Simulation summary

* Nb2V3Ni (R-3m): HSE06 unit cell volume (hexagonal axes, Z = 3) 257.1 Å³
* C15H9BrClF4IO3 (No. 2): r2SCAN+rVV10 unit cell volume 831.6 Å³, number of atoms in the cell 68
* Mo2N7W5 (No. 187): MACE-MPA-0 (machine-learned potential) unit cell volume 138.2 Å³, number of atoms in the cell 14
* CuLi3 (No. 225): PBEsol unit cell volume 235.4 Å³, number of formula units Z 4
* C15 ScIr2 (Fd-3m): MACE-MPA-0 (machine-learned potential) unit cell volume 402.2 Å³, number of formula units Z 8, volume per atom 16.76 Å³
* Ca3Cu11 (No. 71): r²SCAN unit cell volume (Z = 2) 460.3 Å³
* Pb2Se2SnTe (No. 8): PET-OMAD-S (machine-learned potential) unit cell volume 704.1 Å³, number of atoms in the cell 24
* Ga2Sb4SiZn (No. 17): HSE06+D3 unit cell volume (16 atoms) 431.4 Å³